LiTl$_2$AlF$_6$ (Fm$\bar{3}$m) by r2SCAN meta-GGA → net magnetic moment 0.00 μB/formula unit
ZnGa6ON6 (P63) by r2SCAN meta-GGA → net magnetic moment 0.00 μB/formula unit
BaLaNbVO6 (C2/m) by r2SCAN meta-GGA → net magnetic moment 0.00 μB/formula unit
YAl$_3$C$_3$ (Pnma) by r2SCAN meta-GGA → net magnetic moment 0.00 μB/formula unit
1T-vanadium(IV) sulfide by revTPSS → net magnetic moment 0.77 μB/formula unit
DyPdIn (P$\bar{6}$2m) by DFT (PBE) (remark: 4f moments left out) → net magnetic moment 0.00 μB/formula unit
Ba$_2$AsCl (R$\bar{3}$m) by r2SCAN+rVV10 → net magnetic moment 0.00 μB/formula unit
Cs$_8$Sb$_2$O$_9$ (P$\bar{1}$) by r2SCAN meta-GGA → net magnetic moment 0.00 μB/formula unit
GdAgGe (P$\bar{6}$2m) by HSE06+D3 (remark: in its own antiferromagnetic order) → net magnetic moment 0.00 μB/formula unit
NaMnGe$_2$Cl$_8$ (P$\bar{1}$) by r2SCAN+U+rVV10 → net magnetic moment 0.00 μB/formula unit
Nb$_4$VO$_{12}$ (P1) by r2SCAN+U (remark: the magnetic order is undecided) → net magnetic moment 1.00 μB/formula unit
VMn$_2$Ni$_9$ (P4/mmm) by r2SCAN meta-GGA → net magnetic moment 0.00 μB/formula unit